Simulation summary

Formula	Symmetry	Theory	Result
Sr2CuS3	Immm	r2SCAN meta-GGA	formation energy -1.66 eV per atom
BaZnIn3	I-4m2	r2SCAN meta-GGA	field gradient Vzz (Ba) 3.38 ×10²¹ V/m²; field gradient's asymmetry (Ba) 0.00; quadrupole coupling size (Ba) 19.3 MHz; highest NQR line (Ba) 9.64 MHz; field gradient Vzz (Zn) -3.59 ×10²¹ V/m²; field gradient's asymmetry (Zn) 0.00